DFT (r2SCAN) run on F6HgKNa2 (R3, #146) finished: net magnetic moment μ = 0.10 μB/atom
DFT (r2SCAN) run on Ba2CoCu2LaO7 (Pmmm, #47) finished: net magnetic moment μ = 0.00 μB/atom
r2SCAN+rVV10 run on AsNaS2Sc2 (R-3m, #166) finished: net magnetic moment μ = 0.00 μB/atom
r2SCAN+U+rVV10 run on RbTlNiBr4 (P21/m) finished: net magnetic moment μ = 0.00 μB/atom
DFT (r2SCAN) run on Ir5Al3 (P4/mmm) finished: net magnetic moment μ = 0.00 μB/atom
r2SCAN+D4 run on Ge2SeS (Pmn21) finished: net magnetic moment μ = 0.00 μB/atom
r2SCAN+U run on Al4Cr2O9 (P-3c1) finished: net magnetic moment μ = 0.00 μB/atom
DFT (r2SCAN) run on GaN5Zr3 (Cm, #8) (remark: the magnetic order is undecided) finished: net magnetic moment μ = 0.00 μB/atom
DFT (PBEsol) run on Hf4TlC3Bi (P21/m) finished: net magnetic moment μ = 0.00 μB/atom
hybrid DFT (HSE06) run on Fe3Ir2Ni6Pd (Pmm2, #25), on the lattice of Fe3Co2PdNi6 finished: net magnetic moment μ = 1.38 μB/atom
TPSSh run on KGdS2 (R-3m) finished: net magnetic moment μ = 1.75 μB/atom
r2SCAN+rVV10 run on Pb31RuSe32 (Fmm2, #42) finished: net magnetic moment μ = 0.00 μB/atom
DFT (r2SCAN) run on Ti10CuSn6 (P-31m) finished: net magnetic moment μ = 0.00 μB/atom
DFT (r2SCAN) run on AsBi4Si23W12 (I4/mmm, #139) finished: net magnetic moment μ = 0.00 μB/atom
DFT (PBEsol) run on Cu3GeMn2 (P6_3/mmc, #194) (remark: not the ground state) finished: net magnetic moment μ = 1.21 μB/atom
rev-vdW-DF2 run on HoO(NO3) (Aem2) (remark: 4f moments left out) finished: net magnetic moment μ = 0.00 μB/atom
r2SCAN+U run on dilithium manganese silicate (Pmn2_1, #31) finished: net magnetic moment μ = 0.00 μB/atom
DFT (r2SCAN) run on AlCCrV (P-3m1, #164) finished: net magnetic moment μ = 0.00 μB/atom
r2SCAN+rVV10 run on HfLaO6Sb (P-1, #2) finished: net magnetic moment μ = 0.00 μB/atom
DFT (r2SCAN) run on CeS2Y (R-3m, #166) finished: net magnetic moment μ = 0.30 μB/atom
r2SCAN+rVV10 run on Np2Te6ThTl3 (C2/m, #12) finished: net magnetic moment μ = 0.00 μB/atom
DFT (r2SCAN) run on CaSnCl6 (R-3) finished: net magnetic moment μ = 0.00 μB/atom
r2SCAN+rVV10 run on Sn2SbO6 (Cc) finished: net magnetic moment μ = 0.00 μB/atom
DFT (r2SCAN) run on magnesium polonide (F-43m, #216) finished: net magnetic moment μ = 0.00 μB/atom